{"formula": "ZnSc2Se4", "sg": "Fd-3m", "case": "(111) surface", "xc": "r²SCAN", "surface energy σ [J m⁻²]": 0.7}
{"formula": "AlRe₃Lu₂ (101̄2) surface", "sg": "P6₃/mmc", "xc": "r²SCAN", "surface energy σ [J m⁻²]": 2.3}
{"formula": "Sn₅Sr (010) surface", "sg": "Immm", "case": "13.9 Å thick film", "xc": "DFT-LDA", "remark": "doubtful: it includes the strain energy of another functional's geometry", "surface energy σ [J m⁻²]": 0.8}
{"formula": "AlPt₂RhFe₂ (100) surface", "sg": "P2/m", "xc": "r²SCAN", "surface energy σ [J m⁻²]": 2.1}